Simulation summary

We ran DFT (r2SCAN) on orthorhombic perovskite TbRhO3 and found that its electron DOS effective mass is 6.4 mₑ, its effective density of states in the conduction band at 300 K is 4.1e+20 cm^-3, its energy distance from the lowest conduction band to the next is 0.00 eV, its hole eff. mass is 2.5 mₑ, its hole DOS effective mass is 2.6 mₑ and its hole effective density of states (Nv) at 300 K is 1.1e+20 cm^-3. We ran DFT (r2SCAN) on TlCuPu2S4 in Cmcm, orthorhombic and found that its electron DOS effective mass is 5.5 mₑ, its effective density of states in the conduction band at 300 K is 3.3e+20 cm^-3, its energy difference from the first conduction band to the next with the same spin is 0.00 eV, its hole eff. mass is 3.0 mₑ, its hole DOS effective mass is 2.9 mₑ and its hole effective density of states (Nv) at 300 K is 1.2e+20 cm^-3. When Ba4Co2S4I5 in I4/m, tetragonal is calculated with r²SCAN+rVV10, the electron DOS effective mass is 6.8 mₑ, the effective density of states in the conduction band at 300 K is 4.4e+20 cm^-3, the energy difference from the first conduction band to the next with the same spin is 0.26 eV, the energy of the opposite-spin conduction band minimum above the CBM is 0.49 eV, the hole eff. mass is 3.0 mₑ and the hole DOS effective mass is 4.2 mₑ. We ran r²SCAN+U on WMo2O6 in P4_2/mnm, tetragonal and found that its electron DOS effective mass is 0.97 mₑ, its effective density of states in the conduction band at 300 K is 2.4e+19 cm^-3, its energy difference from the first conduction band to the next with the same spin is 0.38 eV, its hole eff. mass is 2.8 mₑ, its hole DOS effective mass is 7.0 mₑ and its hole effective density of states (Nv) at 300 K is 4.6e+20 cm^-3. When BaSnP2 in I-42d, tetragonal is calculated with r²SCAN+rVV10, the electron DOS effective mass is 1.3 mₑ, the effective density of states in the conduction band at 300 K is 3.7e+19 cm^-3, the energy distance from the lowest conduction band to the next is 0.33 eV, the hole eff. mass is 0.42 mₑ, the hole DOS effective mass is 0.46 mₑ and the hole effective density of states (Nv) at 300 K is 7.7e+18 cm^-3. We ran r²SCAN+rVV10 on Ba4SbAsCl2 in P2/m, monoclinic and found that its electron DOS effective mass is 0.97 mₑ, its effective density of states in the conduction band at 300 K is 2.4e+19 cm^-3, its energy distance from the lowest conduction band to the next is 0.00 eV, its hole eff. mass is 1.3 mₑ, its hole DOS effective mass is 2.8 mₑ and its hole effective density of states (Nv) at 300 K is 1.2e+20 cm^-3. When KEuBr3 in R-3, rhombohedral is calculated with r²SCAN+rVV10, the electron DOS effective mass is 0.24 mₑ, the effective density of states in the conduction band at 300 K is 2.9e+18 cm^-3, the energy difference from the first conduction band to the next with the same spin is 0.79 eV, the energy of the opposite-spin conduction band minimum above the CBM is 0.16 eV, the hole DOS effective mass is 32 mₑ and the hole effective density of states (Nv) at 300 K is 4.6e+21 cm^-3. We ran r²SCAN+U on CaMn8O16 in Pc and found that its electron DOS effective mass is 9.9 mₑ, its effective density of states in the conduction band at 300 K is 7.8e+20 cm^-3, its energy difference from the first conduction band to the next with the same spin is 0.00 eV, its hole eff. mass is 6.3 mₑ, its hole DOS effective mass is 8.5 mₑ and its hole effective density of states (Nv) at 300 K is 6.2e+20 cm^-3.